Computed values

Q: What does r2SCAN give for Ag4 Ba1 Sn6 (No. 187)?
A: The nearest-neighbour Ag–Sn distance is 2.88 Å and the nearest-neighbour Ba–Sn distance is 3.67 Å.

Q: What does r2SCAN give for Zr5GeSb3 (P63/mcm)?
A: The nearest-neighbour Zr–Ge distance is 2.72 Å, the shortest Zr–Zr distance is 2.93 Å and the nearest-neighbour Zr–Sb distance is 2.96 Å.

Q: What does r2SCAN give for Co2 Ti3 Zn3 (No. 189)?
A: The nearest-neighbour Ti–Co distance is 2.47 Å and the shortest Zn–Zn distance is 2.61 Å.

Task: estimate the r2SCAN result for Ca1 Ga2 Zn10 (No. 69).
Answer: shortest Zn–Zn distance 2.52 Å, nearest-neighbour Zn–Ga distance 2.61 Å and nearest-neighbour Ca–Zn distance 3.14 Å

Task: estimate the r2SCAN result for Co2 Hf2 In1 (No. 71).
Answer: shortest Co–Co distance 2.18 Å, nearest-neighbour Co–In distance 2.63 Å and nearest-neighbour Hf–Co distance 2.70 Å

Task: estimate the r2SCAN result for Hf3Ni6P5 (Pmmn).
Answer: nearest-neighbour Ni–P distance 2.19 Å and nearest-neighbour Hf–P distance 2.67 Å

Q: What does r2SCAN give for B4 Nb3 W1 (No. 6)?
A: The shortest B–B distance is 1.88 Å, the nearest-neighbour W–B distance is 2.35 Å and the nearest-neighbour Nb–B distance is 2.37 Å.

Q: What does r2SCAN give for ErGa6 (P4/nbm)?
A: The shortest Ga–Ga distance is 2.42 Å and the nearest-neighbour Er–Ga distance is 3.02 Å.

Q: What does r2SCAN+rVV10 give for Ce2 K3 Li1 S6 (No. 12)?
A: The nearest-neighbour Ce–S distance is 2.73 Å, the nearest-neighbour Li–S distance is 2.82 Å and the nearest-neighbour K–S distance is 3.13 Å.

Q: What does r2SCAN give for Ho5 Ni2 Sb1 (No. 140)?
A: The shortest Ni–Ni distance is 2.81 Å, the nearest-neighbour Ho–Ni distance is 2.82 Å and the nearest-neighbour Ho–Sb distance is 3.23 Å.

Q: What does r2SCAN give for ScNbAs (P4/nmm)?
A: The shortest Nb–Nb distance is 2.72 Å, the nearest-neighbour Nb–As distance is 2.76 Å and the nearest-neighbour Sc–As distance is 2.78 Å.

Task: estimate the r2SCAN+rVV10 result for Br1 O1 Pa1 Te1 (No. 160).
Answer: nearest-neighbour Pa–O distance 2.25 Å, nearest-neighbour O–Br distance 3.01 Å and nearest-neighbour Pa–Te distance 3.10 Å

Task: estimate the r2SCAN result for Ba2 Ge4 O13 Y2 (No. 15).
Answer: nearest-neighbour Ge–O distance 1.72 Å, nearest-neighbour Y–O distance 2.26 Å and nearest-neighbour Ba–O distance 2.68 Å

Task: estimate the r2SCAN result for Sr3Ga8 (Immm).
Answer: shortest Ga–Ga distance 2.48 Å and nearest-neighbour Sr–Ga distance 3.36 Å

Q: What does r2SCAN give for IrZnGe (P4/nmm)?
A: The nearest-neighbour Zn–Ge distance is 2.45 Å and the nearest-neighbour Ir–Ge distance is 2.55 Å.

Q: What does r2SCAN give for B1 Pt6 Sn2 (No. 12)?
A: The nearest-neighbour Pt–B distance is 2.08 Å and the nearest-neighbour Pt–Sn distance is 2.75 Å.

Q: What does r2SCAN+rVV10 give for Bi2 Cs2 Na1 Tl1 (No. 72)?
A: The nearest-neighbour Tl–Bi distance is 3.07 Å, the nearest-neighbour Na–Bi distance is 3.27 Å and the nearest-neighbour Cs–Bi distance is 3.85 Å.

Q: What does r2SCAN+rVV10 give for C5H3AgN6 (No. 14)?
A: The nearest-neighbour C–H distance is 1.08 Å, the nearest-neighbour C–N distance is 1.33 Å, the shortest N–N distance is 1.33 Å and the nearest-neighbour Ag–N distance is 2.23 Å.

Task: estimate the r2SCAN result for Ir1 Ni1 Sn2 (No. 164).
Answer: nearest-neighbour Ni–Sn distance 2.64 Å and nearest-neighbour Ni–Ir distance 2.65 Å

Q: What does r2SCAN give for La2AgP2O (C2/m)?
A: The shortest P–P distance is 2.21 Å, the nearest-neighbour La–O distance is 2.41 Å and the nearest-neighbour Ag–P distance is 2.47 Å.

Task: estimate the r2SCAN result for ScMgZr4 (P21/m).
Answer: shortest Zr–Zr distance 3.04 Å, nearest-neighbour Sc–Mg distance 3.17 Å and nearest-neighbour Sc–Zr distance 3.17 Å

Task: estimate the r2SCAN result for Ru2FeGa (P4/mmm).
Answer: nearest-neighbour Ru–Fe distance 2.58 Å and nearest-neighbour Ru–Ga distance 2.59 Å

Q: What does r2SCAN+rVV10 give for Br8 Cs1 Ga2 Tl1 (No. 148)?
A: The nearest-neighbour Ga–Br distance is 2.33 Å, the nearest-neighbour Tl–Br distance is 3.31 Å and the nearest-neighbour Cs–Br distance is 3.73 Å.

Q: What does r2SCAN give for RbSb2O4(PO4) (C2/c)?
A: The nearest-neighbour P–O distance is 1.52 Å, the nearest-neighbour Sb–O distance is 1.93 Å and the nearest-neighbour Rb–O distance is 2.86 Å.